Calculations on Cr5Ge (Cmmm) with PET-OMat-S (machine-learned potential) yield a unit cell volume (Z = 2) of 142.3 Å³ and a volume per atom of 11.86 Å³.

With DFT-LDA, we obtain for Hf2CS2 (I4/mmm) a unit cell volume of 194.0 Å³, a number of formula units Z of 2 and a volume per atom of 19.40 Å³.

With r2SCAN meta-GGA, we obtain for SrMo2O7 (R-3m) a unit cell volume (hexagonal axes, 30 atoms) of 822.9 Å³.

With r2SCAN+rVV10, we obtain for LuAl3C3 (P63/mmc) a cell volume V of 168.6 Å³ and a number of atoms in the cell of 14.

With r2SCANh, we obtain for Zn8MoTe7O32 (C2) a unit cell volume of 1057 Å³, a number of formula units Z of 2 and a volume per atom of 11.01 Å³.

Calculations on CsSbO3 (P21/m) with r2SCAN meta-GGA yield a volume of the conventional unit cell (20 atoms) of 407.8 Å³ and a volume per atom of 20.39 Å³.

Calculations on YNi3Cu2 (P6/mmm) with r2SCAN meta-GGA yield a cell volume V of 81.84 Å³ and a number of formula units Z of 1.

Calculations on ordered Hg0.5Zn0.5Se0.75Te0.25 (R3m) with r2SCAN meta-GGA yield a conventional cell volume (hexagonal axes) of 661.3 Å³ and a number of atoms in the cell of 24.

Calculations on Hg3SnS2Te2 (P4/mmm) with r2SCAN meta-GGA yield a volume of the unit cell of 206.1 Å³ and a number of atoms in the cell of 8.

With DFT (PBEsol), we obtain for PtFeO2 (R-3m) (remark: doubtful) a cell volume (hexagonal axes, 12 atoms) of 121.1 Å³ and a volume per atom of 10.09 Å³.

Calculations on InMo (Pm-3m) with DFT (PBEsol) yield a unit cell volume of 34.82 Å³, a number of formula units Z of 1 and a volume per atom of 17.41 Å³.

Calculations on FeRu3P4 (C2) with PET-OMat-S (machine-learned potential) yield a unit cell volume (Z = 2) of 216.3 Å³.